DFT results

## amorphous As28Sb20Se52
DFT-HSE06 results
remark: a learned potential made the glass
calculated band gap excluding tail states: 1.915 eV